Within r²SCAN, Rb2SbO(OH)5 (P-1) is found to have a hole mass (at 2° from a) of 6.0 m_e. Within BEEF-vdW, Ti8SnGeN4O2 (Imm2) (-3.6% biaxial strain in the (001) plane) is found to have a calculated band gap of 0.0 eV. Within r2SCAN+U, delafossite silver chromite (at 300 K) is found to have a frequency below which heat is carried in 100 nm grains (50%) of 169 cm-1 and a frequency below which heat is carried in 100 nm grains (90%) of 333 cm-1. Within r²SCAN, EuScGe2O7 (C2) is found to have a quadrupole coupling size (Ge) of 30.5 MHz and a highest NQR line (Ge) of 5.03 MHz. Within r²SCAN, Li3AlGeO5 (Pna21) is found to have an elastic constant (C11) of 162 GPa, an elastic constant (C12) of 58.1 GPa, an elastic constant (C13) of 49.9 GPa, an elastic constant (C22) of 137 GPa, an elastic constant (C23) of 49.6 GPa and an elastic constant (C33) of 157 GPa. Within r2SCAN+rVV10, titanium vanadium lead germanide (TiV3Pb2Ge2) (P3m1) is found to have a volume of 19 Å³ per atom. Within r2SCAN, against HSE06's band edges, a vanadium atom occupying an Y lattice site in tetragonal yttrium oxyfluoride (P4/nmm) is found to have a defect's donor level, below the conduction-band bottom of 4.04 eV, a defect's acceptor level, above the valence-band top of 4.29 eV and a defect's deepest level, from the nearer band edge of 2.60 eV. WRuAl2 intermetallic (P4/mmm) was studied in PET-OMat-S (machine-learned potential), where its volume equals 15 Å³ per atom. calcium magnesium germanide (CaMgGe) (P63/mmc) was studied in HISS, where its density of states within about 0.2 eV of the Fermi level equals 0.062 states/eV per atom, its shear modulus (Hill average) equals 35.05 GPa, its Young's modulus (Hill average) equals 82.70 GPa, its elastic constant C11 equals 118.1 GPa, its elastic constant C12 equals 37.15 GPa and its elastic constant C13 equals 24.58 GPa. Within r2SCAN with HSE06 band edges, Ni on U's site in Na4CdU3N8 (R-3m) is found to have a unpaired electrons (charge +3) of 3, a unpaired electrons (charge -1) of 1 and a unpaired electrons (charge -4) of 2. Within r2SCAN+rVV10, C2H4N5NaO6 (C2/c) is found to have a mean Bader charge (Na) of 0.90 e, a mean Bader charge (C) of 1.43 e, a mean Bader charge (O) of -0.73 e, a mean Bader charge (N) of -0.37 e and a mean Bader charge (H) of 0.62 e. Within HSE, langbeinite-type Cs2Mg2W3O12 is found to have a calculated least direct gap of 6.41 eV. B20 MnSi (P213) was studied in BEEF-vdW, where its energy of formation equals -0.4 eV per atom. As measured, MnSi (P213) has a formation enthalpy of -14.48 kcal/mol (298 K). Within rVV10, the neutral S vacancy (VS) (site 8 of 9) in Hf4ZrS9Te (P3m1) (45-atom cell, from the pure elements) is found to have a defect formation energy of 3.6 eV. Within r2SCAN+U, MnV(PO4)2 (P21/m) is found to have a site moments (Mn) of 4.10 μB and a site moments (V) of 0.89 μB. Within r²SCAN, ordered Ba0.5Sr0.5 (P63/mmc) is found to have a states at the Fermi level of 0.79 per eV per atom. Within r2SCAN+rVV10 with HSE06 band edges, Se vacancy in HgGa4As4Se (R3m) (in the growth that favours it most) is found to have a formation energy with Fermi level in mid gap of 0.81 eV. Within r²SCAN, barium platinum zirconium oxide (Ba3Pt2ZrO9) (P63/mmc) is found to have a strongest Raman line of 675 cm-1, a strongest Raman line percent of area of 32, a strongest Raman line efficiency of 560 ×10⁻⁹ per cm per sr, a total Raman efficiency of 1800 ×10⁻⁹ per cm per sr and a mean electronic permittivity of 5.16. Within r2SCAN+rVV10, Rb2MoO2S2 (C2/c) is found to have an elastic constant (C46) of 1.0 GPa. Within rVV10, Hg4Si3GeTe4 (P3m1) is found to have an elastic constant C33 of 25.16 GPa, an elastic constant C44 of 12.24 GPa, a highest zone-centre vibration of the computed cell of 224.8 cm⁻¹, an energy of mixing from HgGeTe and HgSiTe in the P3m1 structure of -0.576 meV/atom, a Poisson's ratio (Hill average) of 0.246 and a longitudinal speed of sound in a polycrystal of 1.889 km/s. Within r²SCAN, C15 CaAl2 (Fd-3m) is found to have a phonon energy below which half of the resistivity at 77 K lies of 23 meV. FePt4Zn intermetallic (P4/mmm) (-4.5% biaxial strain in the (001) plane) was studied in GGA-PBEsol, where its net moment equals 0.6 μB per atom. Within HSE, SrHfAu2 intermetallic (P4/mmm) (remark: doubtful) is found to have a mean Fermi velocity of 5.267 10⁵ m/s. scandium manganese silicide (Sc2Mn3Si4) (P21/c) was studied in r²SCAN (remark: metallic, and in good metals electrons carry most of the heat), where its bulk over shear modulus equals 1.08, its longitudinal sound speed equals 6.53 km/s, its transverse sound speed equals 4.20 km/s, its mean sound speed equals 4.62 km/s, its Debye temperature equals 563 K and its minimum lattice thermal conductivity equals 1.4 W/(m K).